DFT results

Q: What does DFT (LDA) give for tetragonal Cd2ScGe (space group P4/mmm, #123) (remark: without LO-TO splitting)?
A: The highest zone-center phonon is 220 cm-1.